Simulation summary

r²SCAN+U run on Fe(SeO3)F [P21/c, monoclinic], (100) surface plane, O-terminated, with FeO beneath, from the bulk band edges finished: surface ionization potential (IP) = 7.8 eV
r²SCAN+rVV10 run on P6/mmm LaZn5(0001)/Cmcm ZrGe2(010) junction finished: work of interfacial separation = 2.52 J/m², shortest film–substrate distance = 2.44 Å, work function of the film minus that of the substrate = 0.499 eV
r²SCAN+U+rVV10 run on NH4Ni(HCO2)Cl2 [C2/c] finished: maximum phonon frequency = 3431 cm-1, maximum longitudinal phonon frequency at the Gamma point = 3431 cm-1, average phonon wavenumber = 965 cm-1, Debye temperature from the mean phonon frequency = 1852 K, widest gap in the phonon density of states = 1281 cm-1, zero-point vibrational energy = 179.5 meV/atom
r²SCAN with spin–orbit coupling run on La2MnAgAs2O2 [P-4m2, tetragonal] finished: MAE/V = -0.53 MJ/m³, anisotropy energy E_ani = -0.52 meV per magnetic atom, spin magnetization = 0.30 T
DFT (r2SCAN) run on BaCu2BSe4 [I-42m] finished: R(450 nm) = 23 %, R(550 nm) = 18 %, R(633 nm) = 14 %, R(650 nm) = 14 %
DFT (r2SCAN) run on GdMg2Ni9 [R-3m, rhombohedral] finished: volume = 13 Å^3/atom
r²SCAN+D3(BJ) run on TlGaSSe [P3m1, trigonal], +0.75% uniaxial strain parallel to [1-100] finished: calculated direct band gap = 0.403 eV
DFT (r2SCAN) run on Y2FeRhGa4 [Amm2, orthorhombic] finished: Y 4d partial density of states at the Fermi level per eV per Y atom = 0.49, Fe 3d partial density of states at the Fermi level per eV per Fe atom = 0.83, Rh 4d partial density of states at the Fermi level per eV per Rh atom = 0.39, Ga 4s partial density of states at the Fermi level per eV per Ga atom = 0.026, Ga 4p partial density of states at the Fermi level per eV per Ga atom = 0.23
r²SCAN+U+rVV10 run on KLi2VCl6 [R-3, rhombohedral] finished: net magnetization = 0.2 μB per atom
DFT (r2SCAN) run on LiAgV2O4F4 [P2/c] finished: formation energy from the elements = -2.6 eV/atom
DFT (r2SCAN) run on W4Ru [I4/m, tetragonal] finished: formation energy from the elements = 0.1 eV/atom
r²SCAN+rVV10 with HSE06 band edges run on I41/amd TiO2(112)/P63mc GaN(11-20) heterostructure finished: barrier height for holes going from the film to the substrate = -1.28 eV, barrier height for electrons going from the substrate to the film = -0.890 eV; vs lab value: the interface of GaN with TiO2: valence band offset = 0.09 eV (GaN's edge is the higher, oxidised Ti film, XPS), conduction band offset = 0.34 eV (GaN's edge is the higher, oxidised Ti film, XPS)
DFT (r2SCAN) run on Ca2Y3Si3O13 [P63/m] finished: electric field gradient V_zz at Ca = -2.93 ×10²¹ V/m², (V_xx − V_yy)/V_zz at the Ca site = 0.00, Ca NQCC (absolute value) = 2.89 MHz, frequency of the uppermost Ca NQR line = 0.619 MHz, electric field gradient V_zz at Y = -6.74 ×10²¹ V/m², (V_xx − V_yy)/V_zz at the Y site = 0.46
r²SCAN+rVV10 run on NaAgZn2Br6 [C2/c, monoclinic] finished: splitting of the top two valence bands = 0.00 eV
DFT (r2SCAN) run on Ta2SnB [P63/mmc] finished: electric field gradient V_zz at Ta = 8.76 ×10²¹ V/m², (V_xx − V_yy)/V_zz at the Ta site = 0.00, Ta NQCC (absolute value) = 671 MHz, frequency of the uppermost Ta NQR line = 144 MHz, electric field gradient V_zz at Sn = -24.3 ×10²¹ V/m², (V_xx − V_yy)/V_zz at the Sn site = 0.00
DFT (r2SCAN) run on Y3Mg3PdCu2 [P-62m, hexagonal] finished: room-temperature resistivity = 49 micro-ohm cm
DD-RSH-CAM run on boron thiophosphate [I222, orthorhombic], arsenic-for-sulfur substitution finished: donor level (0/1+) above E_v = 1.32 eV, donor level (0/1+) below E_c = 2.63 eV, acceptor level (1-/0) above E_v = 2.70 eV, acceptor level (1-/0) below E_c = 1.25 eV
DFT (r2SCAN) run on SrLaIn [P63/mmc, hexagonal] finished: G = 24.3 GPa, elastic modulus = 59.3 GPa, negative ratio of transverse to axial strain = 0.22, D_calc = 5.44 g/cc, bulk modulus B = 34.5 GPa, elastic anisotropy (universal index) = 0.14
HSEsol run on vanadium diantimonide [I4/mcm, tetragonal] (remark: without LO-TO splitting) finished: highest phonon wavenumber at q = 0 (without LO–TO splitting) = 274 cm-1
DFT (r2SCAN) run on Li3SrP2 [C2/m] finished: avg. Bader charge (Li) = 0.85 e, avg. Bader charge (Sr) = 1.41 e, avg. Bader charge (P) = -1.99 e
DFT (r2SCAN) run on K3ReO5 [P3121] finished: avg. Bader charge (K) = 0.87 e, avg. Bader charge (Re) = 2.98 e, avg. Bader charge (O) = -1.12 e
r²SCAN+rVV10 with HSE06 band edges run on In4As3P [P-43m], As on In's site finished: unpaired-spin count for q = +2 = 0.00, unpaired-spin count for q = +1 = 1, unpaired-spin count for q = 0 = 0.00
DFT (r2SCAN) run on MgSn(PO4)2 [C2/m, monoclinic], temperature: 300 K finished: grain-interior phonon thermal conductivity parallel to a at 100 nm grain size = 5.0 W/(m·K), lattice thermal conductivity along the b axis within a single 100 nm grain = 7.8 W/(m·K), c-axis lattice thermal conductivity of a single 100 nm grain = 3.5 W/(m·K)
DFT (r2SCAN) run on Ca6SiGeO2 [P4/mmm, tetragonal] finished: bulk modulus B_0 = 65 GPa